- Ti4Mn3Rh (Pmmm, orthorhombic): r2SCAN (remark: doubtful) DOS within ~0.4 eV of EF 0.681 states/eV per atom, DOS spin polarization near EF -64.32 %, highest spin moment of any atom 1.559 Bohr magnetons
- Pt3Ag3Te8 (R-3m, rhombohedral), neutral Te antisite on the Ag site (6-fold site), 28 atoms per supercell: PBEsol DOS within ~0.4 eV of EF 0.462 states/eV per atom
- Cs4La4Bi4SeS (Cmmm, orthorhombic): r2SCAN DOS within ~0.4 eV of EF 0.396 states/eV per atom, formation energy referenced to the I4/mmm phases of Cs2La2Bi2S and Cs2La2Bi2Se -0.443 meV per atom
- TiIrAl3 (Pm-3m), neutral B interstitial, 30-atom cell: PBEsol DOS within ~0.4 eV of EF 0.886 states/eV per atom, net spin magnetization integrated over the cell 0.003 Bohr magnetons, highest spin moment of any atom 0.000 Bohr magnetons, DOS spin polarization near EF 8.56 %
- Ni3HgAlGa (Pmmm, orthorhombic), 1/1 superlattice: PBEsol DOS within ~0.4 eV of EF 0.476 states/eV per atom
- TaWMo2S8 (Cm, monoclinic), under biaxial strain of -3.6% in the (100) plane, other dimensions fixed: rev-vdW-DF2 DOS within ~0.4 eV of EF 0.315 states/eV per atom, energy relative to the unstrained structure 43.98 meV per atom, mean in-plane normal stress in the tension-positive convention -11.36 GPa
- La5GeSe4 (I4/m): PBEsol DOS within ~0.4 eV of EF 0.491 states/eV per atom
- YFeCd5 (P4/mmm, tetragonal), (110)-plane biaxial strain: -1.6%: PBEsol (remark: not the ground state) DOS within ~0.4 eV of EF 0.828 states/eV per atom, highest spin moment of any atom 2.523 Bohr magnetons, energy relative to the unstrained structure 3.450 meV per atom, mean in-plane normal stress in the tension-positive convention -1.655 GPa
- CoCu6 (R-3, rhombohedral): HSE12s DOS within ~0.4 eV of EF 0.236 states/eV per atom, DOS spin polarization near EF -4.77 %, highest spin moment of any atom 2.034 Bohr magnetons
- ZrNiCuZn (F-43m, cubic), neutral Cu vacancy, 32 atoms per supercell: HSE06 DOS within ~0.4 eV of EF 0.583 states/eV per atom
- BaMoSbO6 (P312), neutral Ba interstitial, 27-atom cell: HSE12 DOS within ~0.4 eV of EF 0.181 states/eV per atom
- Ti3AuN (Pm-3m, cubic): r2SCAN DOS within ~0.4 eV of EF 0.645 states/eV per atom, DOS spin polarization near EF 39.46 %, highest spin moment of any atom 0.272 Bohr magnetons
- Hf2Ta3NbC4 (C2, monoclinic): PBEsol DOS within ~0.4 eV of EF 0.319 states/eV per atom, Voigt–Reuss–Hill shear modulus 141.6 GPa, Young's modulus E in the Hill approximation 351.7 GPa, maximum phonon frequency at Γ (simulation cell) 710.0 1/cm, formation energy referenced to the Immm phases of HfNb2C2 and HfTa2C2 -1.376 meV per atom, ν_VRH 0.242
- Zr8Fe3Pt (C222, orthorhombic), [001], [010] shear strain component = +3.6%: r2SCAN DOS within ~0.4 eV of EF 0.967 states/eV per atom, energy relative to the unstrained structure 1.130 meV per atom, shear stress 0.513 GPa
- V2MnIr3 (P4/mmm, tetragonal): MGGAC DOS within ~0.4 eV of EF 0.818 states/eV per atom, DOS spin polarization near EF 46.73 %, highest spin moment of any atom 3.888 Bohr magnetons
- Co3Pt2NiSi3 (P3m1, trigonal): BLYP DOS within ~0.4 eV of EF 0.753 states/eV per atom
- Sr2AuGe3 (Fmmm): HISS DOS within ~0.4 eV of EF 0.143 states/eV per atom
- Ta2Nb2Mn (I4/mmm, tetragonal), neutral Nb vacancy, 25 atoms per supercell: r2SCAN DOS within ~0.4 eV of EF 0.826 states/eV per atom
- Ti2GaGe3 (Amm2, orthorhombic), neutral Ga vacancy, 54 atoms per supercell: PBEsol DOS within ~0.4 eV of EF 0.400 states/eV per atom
- Sr3Ir4Sn4 (I-42m, tetragonal), neutral Sr vacancy, 33 atoms per supercell: HSE06 DOS within ~0.4 eV of EF 0.432 states/eV per atom
- Ba2Ag4Sn3Ge (P-4m2, tetragonal), neutral Ag antisite on the Sn site (4-fold site), 30 atoms per supercell: rev-vdW-DF2 DOS within ~0.4 eV of EF 0.472 states/eV per atom
- Ta4MoSSe9 (Cm, monoclinic), Sb substituting for Se (site 9 of 9), 1/27 substitution: optB88-vdW DOS within ~0.4 eV of EF 0.658 states/eV per atom
- W3Rh5 (Amm2, orthorhombic): MS0 DOS within ~0.4 eV of EF 0.710 states/eV per atom
- Co2ZrSi2 (I4/mmm, tetragonal), Cd substituting for Co, 25% Cd substitution: r²SCAN+rVV10+SOC DOS within ~0.4 eV of EF 0.543 states/eV per atom